DFT results

Compound  Space group  Method  Remark  Result
Cl8 Cs1 Tl2 W1  P2/m, monoclinic  r2SCAN+U+rVV10  -  unit cell volume (Z = 1) 369.1 Å³
Cu4 Ru1  R-3m, rhombohedral  DFT-PBEsol  -  cell volume (hexagonal axes, 15 atoms) 178.2 Å³
Ba1 La1 Mg1 O6 Ta1  I-4, tetragonal  DFT-HSE06  -  conventional cell volume (Z = 2) 261.2 Å³
KNa3Al4Te6  C2/m  DFT-r2SCAN  -  unit cell volume 883.1 Å³; number of formula units Z 2
Pb7SnS8  Fm-3m  MACE-MPA-0 (machine-learned potential)  -  cell volume 1727 Å³; number of formula units Z 4
Al2 Ta1 Ti1  P2/m, monoclinic  DFT-PBE  -  unit-cell volume 68.04 Å³; number of atoms in the cell 4
Fe1 Nb1 O8 V2  Cmmm, orthorhombic  r2SCAN+U  -  conventional cell volume (Z = 2) 251.5 Å³
La4 Rh3  I-43d, cubic  DFT-r2SCAN  -  unit cell volume 726.3 Å³; number of formula units Z 4
RuO2  Pa-3  r2SCAN+rVV10  -  conventional cell volume 113.0 Å³; number of atoms in the cell 12
Ba1 O3 Sn1  C2/c, monoclinic  DFT-PBEsol  -  volume of the conventional unit cell (Z = 8) 663.4 Å³
LaNiIn2  Cmmm  revPBE  -  unit cell volume 398.7 Å³; number of formula units Z 4; volume per atom 24.92 Å³
Co1 Cu7  Fm-3m, cubic  PET-OMat-S (machine-learned potential)  not the ground state  unit cell volume 373.3 Å³; number of formula units Z 4
TiPt3Ag2  Cmmm  DFT-HSE06  -  unit cell volume (Z = 2) 189.5 Å³
Cd1 S1  R3m, rhombohedral  Stillinger-Weber (force field)  -  unit-cell volume (hexagonal axes, Z = 21) 1043 Å³
ZrOTe  P4/nmm  r2SCAN+rVV10  -  cell volume (Z = 2) 119.5 Å³
KLi4TaO5  P-1  DFT-PBEsol  -  unit cell volume 237.8 Å³; number of atoms in the cell 22
hexagonal ZnS  -  DFT-PBEsol  -  unit cell volume (Z = 2) 77.08 Å³
As1 Ni2  P4/nmm, tetragonal  DFT-r2SCAN  -  volume of the conventional unit cell (6 atoms) 74.22 Å³; volume per atom 12.37 Å³
Fe3 Sb2 Sn1  Cmmm, orthorhombic  DFT-PBEsol  -  volume of the unit cell (Z = 2) 202.8 Å³
Mn1 O4 Sb1  I41md, tetragonal  DFT (LDA)  -  conventional cell volume (Z = 4) 246.5 Å³
trigonal BaSi2  P-3m1  DFT-r2SCAN  -  unit cell volume (3 atoms) 76.54 Å³
Bi1 O6 Sn1 Tl1  P312, trigonal  DFT-r2SCAN  -  conventional cell volume 121.4 Å³; number of atoms in the cell 9
paraelectric CsH2PO4  -  DFT-PBEsol  -  volume of the conventional unit cell 230.2 Å³; number of atoms in the cell 16
MgNbB4  P6/mmm  DFT-r2SCAN  -  unit-cell volume (12 atoms) 113.0 Å³
Bi2 Hf5 N3  R-3m, rhombohedral  DFT-PBEsol  -  cell volume V (hexagonal axes, Z = 3) 475.9 Å³; volume per atom 15.86 Å³
B4 Fe1 Pr1  I4/mmm, tetragonal  DFT-r2SCAN  -  conventional cell volume (48 atoms) 523.7 Å³
ordered ZnS0.8Se0.2  R3m, rhombohedral  Stillinger-Weber (force field)  -  unit-cell volume (hexagonal axes, 30 atoms) 613.0 Å³; volume per atom 20.43 Å³
Al2 Ga1 In1 O6  R3, rhombohedral  SevenNet-0 (machine-learned potential)  -  cell volume V (hexagonal axes) 299.4 Å³; number of formula units Z 3
AgInSeS  R3m  DFT-r2SCAN  -  unit cell volume (hexagonal axes) 255.0 Å³; number of atoms in the cell 12
Bi1 Cs1 I6 Sn1  P-31c, trigonal  PET-OMAD-S+D3(BJ) (machine-learned potential)  doubtful: it relaxed to a cell whose proportions differ from the given one's by over 8%  unit cell volume 816.0 Å³; number of atoms in the cell 18; volume per atom 45.33 Å³
Cu1 Sc1 Se2  R-3m, rhombohedral  N12  -  unit cell volume (hexagonal axes, Z = 3) 291.0 Å³
Ag3 Au2 Pt4  C2/m, monoclinic  PET-OMat-S (machine-learned potential)  -  volume of the unit cell (18 atoms) 300.3 Å³; volume per atom 16.68 Å³